Computed values

[DFT (r2SCAN)] TiP-type ZrAs, [11-20]–[0001] shear strain: +5.4%: electron-phonon coupling constant λ = 0.267, mean free path of electrons at 300 K = 7.081 nm
[DFT (r2SCAN)] Ag3In (space group No. 25) (remark: doubtful: the cells may differ in a second way, such as a distortion that only some of them made, so their differences needn't come from the stated change): electron-phonon coupling constant λ = 0.316, mean free path of electrons at 300 K = 18.38 nm
[DFT (r2SCAN)] ScHfZr2 (space group No. 65): electron-phonon coupling constant λ = 1.497, mean free path of electrons at 300 K = 1.521 nm
[DFT (r2SCAN)] HfTaNbSi6 (space group No. 3): electron-phonon coupling constant λ = 0.254, mean free path of electrons at 300 K = 16.42 nm
[DFT (r2SCAN)] Mo, +1% [110] uniaxial strain: electron-phonon coupling constant λ = 0.422, mean free path of electrons at 300 K = 13.13 nm [expt.: Mo (bcc, Im-3m): electron–phonon coupling constant 0.41 (by McMillan's formula, Coulomb pseudopotential taken as 0.13)]
[DFT (PBEsol)] TaSn (space group No. 198): electron-phonon coupling constant λ = 0.355, mean free path of electrons at 300 K = 6.635 nm
[DFT (r2SCAN)] InAl3 (space group Cmmm): electron-phonon coupling constant λ = 0.703, mean free path of electrons at 300 K = 11.68 nm
[DFT (PBEsol)] trigonal BaSi2, (11-20) biaxial strain, ε = -0.75%: electron-phonon coupling constant λ = 0.427, mean free path of electrons at 300 K = 7.732 nm
[DFT (PBEsol)] ZrSe (space group No. 63): electron-phonon coupling constant λ = 0.403, mean free path of electrons at 300 K = 10.19 nm
[DFT (PBEsol)] rutile RuO2, +1% [100] uniaxial strain: electron-phonon coupling constant λ = 0.932, mean free path of electrons at 300 K = 4.339 nm